First-principles data

Sc4AgAlSi4 in P4/m was studied in a learned potential, harmonic, at constant volume, without any electrons' part, on a structure that the potential relaxed and DFT didn't, where its lattice specific heat C_v at 298 K (harmonic phonons, ML potential) equals 221 J/(mol K).
TlGaSe2 in I-4m2, No. 119 was studied in a learned potential, harmonic, at constant volume, without any electrons' part, on a structure that the potential relaxed and DFT didn't, where its lattice specific heat C_v at 298 K (harmonic phonons, ML potential) equals 96.0 J/(mol K).
Zr5AlSi2N in C2/c, No. 15 was studied in a learned potential, harmonic, at constant volume, without any electrons' part, on a structure that the potential relaxed and DFT didn't, where its lattice specific heat C_v at 298 K (harmonic phonons, ML potential) equals 197.1 J/(mol K).
Nb3SbS6 in P6_3/mcm, No. 193 (element: Sb) was studied in PET-MAD, harmonic, at constant volume, on a structure that the potential relaxed and DFT didn't, where its lattice specific heat C_v at 298 K (harmonic phonons, ML potential) equals 221 J/(mol K).
Within PET-MAD, harmonic, at constant volume, on a structure that the potential relaxed and DFT didn't, Au2RuO6 in P-4n2, No. 118 is found to have a lattice specific heat C_v at 298 K (harmonic phonons, ML potential) of 169.2 J/(mol K).
Mg3TiSe5 in P21/m was studied in PET-MAD, harmonic, at constant volume, on a structure that the potential relaxed and DFT didn't, where its lattice specific heat C_v at 298 K (harmonic phonons, ML potential) equals 211.5 J/(mol K).
Within PET-MAD, harmonic, at constant volume, on a structure that the potential relaxed and DFT didn't, MgTa2N4 in P4122 is found to have a lattice specific heat C_v at 298 K (harmonic phonons, ML potential) of 127.4 J/(mol K).
Sc2Si3O9 in P63/mcm was studied in a learned potential, harmonic, at constant volume, on a structure that the potential relaxed and DFT didn't, where its lattice specific heat C_v at 298 K (harmonic phonons, ML potential) equals 223 J/(mol K).
LiC5 in C2/m was studied in a learned potential, harmonic, at constant volume, without any electrons' part, on a structure that the potential relaxed and DFT didn't, where its lattice specific heat C_v at 298 K (harmonic phonons, ML potential) equals 66.6 J/(mol K).
Experiment gives GeO2 (P42/mnm) a heat capacity of 50.166 J/(mol K) (tetragonal, 298 K). tetragonal GeO2 was studied in a learned potential, harmonic, at constant volume, without any electrons' part, on a structure that the potential relaxed and DFT didn't, where its lattice specific heat C_v at 298 K (harmonic phonons, ML potential) equals 49.2 J/(mol K).
Within a learned potential, harmonic, at constant volume, without any electrons' part, on a structure that the potential relaxed and DFT didn't, AgIn(SO4)2 in C2/m, No. 12 is found to have a lattice specific heat C_v at 298 K (harmonic phonons, ML potential) of 197 J/(mol K).
Within PET-MAD, harmonic, at constant volume, on a structure that the potential relaxed and DFT didn't, MoSi2O7 in P2_1, No. 4 is found to have a lattice specific heat C_v at 298 K (harmonic phonons, ML potential) of 165 J/(mol K).
LaAg3Sb2 in P4/nmm, No. 129 was studied in PET-MAD, harmonic, at constant volume, on a structure that the potential relaxed and DFT didn't, where its lattice specific heat C_v at 298 K (harmonic phonons, ML potential) equals 147.0 J/(mol K).
Ti4GeB4N in R3m, No. 160 (element: Ge) was studied in a learned potential, harmonic, at constant volume, without any electrons' part, on a structure that the potential relaxed and DFT didn't, where its lattice specific heat C_v at 298 K (harmonic phonons, ML potential) equals 167 J/(mol K).
SrScZrN3 in Imm2 was studied in PET-MAD, harmonic, at constant volume, on a structure that the potential relaxed and DFT didn't, where its lattice specific heat C_v at 298 K (harmonic phonons, ML potential) equals 119.4 J/(mol K).
Sr5P2O2 in Pbam, No. 55 was studied in PET-MAD, harmonic, at constant volume, on a structure that the potential relaxed and DFT didn't, where its lattice specific heat C_v at 298 K (harmonic phonons, ML potential) equals 207.0 J/(mol K).
In the lab, SrBi2Ta2O9 (Cmc21) shows a heat capacity of 286.6 J/(mol K) (298.15 K). Within a learned potential, harmonic, at constant volume, without any electrons' part, on a structure that the potential relaxed and DFT didn't, Aurivillius-phase SrBi2Ta2O9 in Cmc2_1, No. 36 is found to have a lattice specific heat C_v at 298 K (harmonic phonons, ML potential) of 279 J/(mol K).
Within a learned potential, harmonic, at constant volume, without any electrons' part, on a structure that the potential relaxed and DFT didn't, InAlTe3 in Cc, No. 9 is found to have a lattice specific heat C_v at 298 K (harmonic phonons, ML potential) of 118.0 J/(mol K).
Within a learned potential, harmonic, at constant volume, without any electrons' part, on a structure that the potential relaxed and DFT didn't, Ca3MoO6 in P2_1/c, No. 14 is found to have a lattice specific heat C_v at 298 K (harmonic phonons, ML potential) of 195 J/(mol K).
Within a learned potential, harmonic, at constant volume, without any electrons' part, on a structure that the potential relaxed and DFT didn't, Ba2Sn3O8 in C2/m, No. 12 is found to have a lattice specific heat C_v at 298 K (harmonic phonons, ML potential) of 255 J/(mol K).
Within PET-MAD, harmonic, at constant volume, on a structure that the potential relaxed and DFT didn't, Sr2TaP2 in Pmmn, No. 59 is found to have a lattice specific heat C_v at 298 K (harmonic phonons, ML potential) of 117.0 J/(mol K).
Within PET-OMat, harmonic, at constant volume, on a structure that the potential relaxed and DFT didn't, NiTi2V2N3 in Cmcm, No. 63 is found to have a lattice specific heat C_v at 298 K (harmonic phonons, ML potential) of 154.4 J/(mol K).
MnGeBO5 in Pnnm, No. 58 was studied in PET-OMat, harmonic, at constant volume, on a structure that the potential relaxed and DFT didn't, where its lattice specific heat C_v at 298 K (harmonic phonons, ML potential) equals 131.2 J/(mol K).
NiCo3S4 in P-3m1, No. 164 was studied in PET-OMat, harmonic, at constant volume, on a structure that the potential relaxed and DFT didn't, where its lattice specific heat C_v at 298 K (harmonic phonons, ML potential) equals 173.6 J/(mol K).
Bi2CrSbS6 in P2_1/m, No. 11 was studied in PET-OMat, harmonic, at constant volume, on a structure that the potential relaxed and DFT didn't, where its lattice specific heat C_v at 298 K (harmonic phonons, ML potential) equals 233 J/(mol K).
Sr3NiO4 in Immm, No. 71 was studied in PET-MAD, harmonic, at constant volume, on a structure that the potential relaxed and DFT didn't, where its lattice specific heat C_v at 298 K (harmonic phonons, ML potential) equals 169.6 J/(mol K).
Y3WN5 in P2_1/m, No. 11 was studied in PET-MAD, harmonic, at constant volume, on a structure that the potential relaxed and DFT didn't, where its lattice specific heat C_v at 298 K (harmonic phonons, ML potential) equals 172.8 J/(mol K).
Within a learned potential, harmonic, at constant volume, without any electrons' part, on a structure that the potential relaxed and DFT didn't, ordered Na4.5Li1.5Fe3P4O16 in R3, No. 146 is found to have a lattice specific heat C_v at 298 K (harmonic phonons, ML potential) of 508 J/(mol K).
Co2Sn2Ge in P-3m1, No. 164 was studied in PET-MAD, harmonic, at constant volume, on a structure that the potential relaxed and DFT didn't, where its lattice specific heat C_v at 298 K (harmonic phonons, ML potential) equals 117.0 J/(mol K).
W3Se5S5 in P1, No. 1 was studied in a learned potential, harmonic, at constant volume, without any electrons' part, on a structure that the potential relaxed and DFT didn't, where its lattice specific heat C_v at 298 K (harmonic phonons, ML potential) equals 286 J/(mol K).
Within a learned potential, harmonic, at constant volume, without any electrons' part, on a structure that the potential relaxed and DFT didn't, Hf4B2BiS in P-6m2, No. 187 is found to have a lattice specific heat C_v at 298 K (harmonic phonons, ML potential) of 169.6 J/(mol K).
Within PET-MAD, harmonic, at constant volume, on a structure that the potential relaxed and DFT didn't, Sr2ZnO2(SeO4) in P2_1, No. 4 is found to have a lattice specific heat C_v at 298 K (harmonic phonons, ML potential) of 196 J/(mol K).